First-principles data

In2GaN3 [Pna21], (120) surface
functional: r2SCAN
E_surf: 1.61 J/m^2

cubic LiMn₂In (1 1 1) [F4̄3m]
functional: r2SCAN
E_surf: 1.20 J/m^2

monoclinic SrHg₁₂Cd₁₁O₂₄ (1 0 2̄) [C2/m]
functional: r2SCAN
remark: perhaps lowered by a distortion
E_surf: 0.45 J/m^2

orthorhombic BaTa₂O₆ (1 0 0) [Pbam]
functional: r2SCAN
E_surf: 0.88 J/m^2

CaPt2Sn3 [Pn-3m], (111) surface
functional: PBEsol
E_surf: 0.79 J/m^2

Sr6Sb3O2 [I4/mmm], (101) surface, 9.7 Å film
functional: MACE-MPA-0 (machine-learned potential)
E_surf: 0.57 J/m^2

AgInSiSe4 [I-4], (101) surface
functional: r2SCAN+rVV10
E_surf: 0.54 J/m^2

triclinic FeCo₄Ni₇ (0 0 1) [P1̄], 18.0 Å film
functional: HSE06
remark: doubtful: it includes the strain energy of another functional's geometry
E_surf: 1.60 J/m^2

Mg13Ir3 [R-3c], (10-10) surface
functional: r2SCAN
E_surf: 1.06 J/m^2

tetragonal La₂YGa₃Al₂O₁₂ (0 0 1) [I4₁/acd]
functional: r2SCAN
remark: may be polar
E_surf: 1.56 J/m^2

Ni7InSi16 [Fm-3m], (110) surface, no spin
functional: r2SCAN
E_surf: 0.82 J/m^2

HP3-SiS₂ (1 0 1)
functional: r2SCAN+rVV10
E_surf: 0.89 J/m^2

tetragonal Ti₆RuFe (1 0 0) [I4/mmm], 6.3 Å film
functional: HSE06
remark: doubtful: it includes the strain energy of another functional's geometry
E_surf: 2.22 J/m^2

tetragonal Li₂MgSiTe₄ (1 1 2) [I4̄2m]
functional: r2SCAN+rVV10
E_surf: 0.51 J/m^2

orthorhombic In₄Te₃ (0 1 0) [Pnnm], Te termination above In, In and Te
functional: r2SCAN+rVV10
E_surf: 0.38 J/m^2

orthorhombic LiCaAs (2 1 0) [Pnma]
functional: r2SCAN
E_surf: 0.79 J/m^2

rhombohedral Li₂CaAg₂P₂ (112̄0) [R3̄m], 10.6 Å film
functional: AM05
remark: doubtful: it includes the strain energy of another functional's geometry
E_surf: 0.98 J/m^2

hexagonal Na₃Sc₈Zr₃S₁₆ (0001) [P6₃/mmc]
functional: r2SCAN
E_surf: 0.54 J/m^2

monoclinic Tl₂ThTe₃ (0 0 1) [C2/m]
functional: r2SCAN+rVV10
E_surf: 0.30 J/m^2

BaPb2Bi2 [I4/mmm], (110) surface
functional: r2SCAN+rVV10
E_surf: 0.41 J/m^2

CaPd2P2 [I4/mmm], (114) surface
functional: r2SCAN+rVV10
E_surf: 1.21 J/m^2

monoclinic Fe₄GeAs₃ (0 1 1) [Pm]
functional: r2SCAN
E_surf: 1.04 J/m^2

monoclinic Y₅Au₂ (0 0 1) [C2/c]
functional: r2SCAN
E_surf: 1.15 J/m^2

V₂AlC MAX phase (101̄0) [P6₃/mmc]
functional: r2SCAN
E_surf: 2.31 J/m^2